Ni2PtTa (space group No. 139); r²SCAN; electronic density of states near the Fermi level (within about 0.2 eV): 0.370 states/eV per atom; average electron speed at the Fermi level: 4.665 10⁵ m/s